DFT results

Na2Te2O5 in C2/c, interstitial O | HSE06 (remark: further charges may be stable) | transition level (0/2−) above E$_{v}$ 2.58 eV | transition level (0/2−) below E$_{c}$ 1.51 eV
Hg$_{4}$BeSe$_{5}$ in I$\bar{4}$, interstitial Hg (Hg$_{\mathrm{i}}$) | DD-RSH-CAM (remark: further charges may be stable) | double donor level (2+/+) above E$_{v}$ 0.77 eV | double donor level (2+/+) below E$_{c}$ 0.00 eV | donor level (+/0) above E$_{v}$ 0.77 eV | donor level (+/0) below E$_{c}$ 0.00 eV
ordered Ba$_{0.75}$Sr$_{0.25}$O in Cmmm, antisite Ba on the Sr sublattice (Ba$_{\mathrm{Sr}}$) | DD-RSH-CAM | donor level (+/0) above E$_{v}$ 0.92 eV | donor level (+/0) below E$_{c}$ 3.80 eV
monoclinic HfO2 in P21/c, Sr on Hf's site next to Ta on Hf's site | r²SCAN (remark: the host may rearrange around Sr_Hf–Ta_Hf(+1)) | donor level (+/0) above E$_{v}$ -0.32 eV
CaGa2Se4 in I422, Ga on Se's site | DD-RSH-CAM (remark: further charges may be stable) | acceptor level (0/−) above E$_{v}$ 2.13 eV | acceptor level (0/−) below E$_{c}$ 0.99 eV
witherite (BaCO3) in Pnma, F on O's site, site 8d at 0.08 0.04 0.82 | HSE06 | donor level (+/0) above E$_{v}$ 3.62 eV | donor level (+/0) below E$_{c}$ 2.65 eV | acceptor level (0/−) above E$_{v}$ 3.65 eV | acceptor level (0/−) below E$_{c}$ 2.62 eV
C$_{21}$H$_{14}$BrClN$_{2}$ in P$\bar{1}$, Cl vacancy (V$_{\mathrm{Cl}}$) | HSE06 | acceptor level (0/−) above E$_{v}$ 3.42 eV | acceptor level (0/−) below E$_{c}$ 0.60 eV
chalcopyrite zinc germanium arsenide, antisite Ge on the Zn sublattice (Ge$_{\mathrm{Zn}}$) | DD-RSH-CAM | double donor level (2+/+) above E$_{v}$ 0.87 eV | double donor level (2+/+) below E$_{c}$ 0.31 eV | donor level (+/0) above E$_{v}$ 1.08 eV | donor level (+/0) below E$_{c}$ 0.09 eV
SrZn$_{2}$Sb$_{2}$ in P$\bar{3}$m1, C substitutional on Sb (C$_{\mathrm{Sb}}$) | HSE06 | acceptor level (0/−) above E$_{v}$ 0.01 eV | acceptor level (0/−) below E$_{c}$ 0.36 eV
silicon (Si), substitutional As dopant complexed with a substitutional Sb dopant (As$_{\mathrm{Si}}$–Sb$_{\mathrm{Si}}$) | r²SCAN | double donor level (2+/+) above E$_{v}$ 0.47 eV | donor level (+/0) above E$_{v}$ 0.67 eV
Na$_{2}$Ta$_{4}$O$_{11}$ in R$\bar{3}$c, antisite Ta on the Na sublattice (Ta$_{\mathrm{Na}}$) | HSE06 | transition level (4+/3+) above E$_{v}$ 3.94 eV | transition level (4+/3+) below E$_{c}$ 1.08 eV | triple donor level (3+/2+) above E$_{v}$ 4.87 eV | triple donor level (3+/2+) below E$_{c}$ 0.14 eV
amorphous ZrO2, interstitial Co, mean over sites | r²SCAN (remark: the same calculation in HSE06 failed its lab check; a learned potential made the glass) | transition level (4+/3+) above E$_{v}$ 0.35 eV | triple donor level (3+/2+) above E$_{v}$ 0.94 eV | double donor level (2+/+) above E$_{v}$ 2.35 eV | donor level (+/0) above E$_{v}$ 3.30 eV